DFT results

Crystal; Symmetry; Case; Functional; Greatest distance moved by any host atom [Å]
GeN8Y6Zn; No. 111; neutral interstitial Ge, simulation box of 32 atoms; r2SCAN; 2.465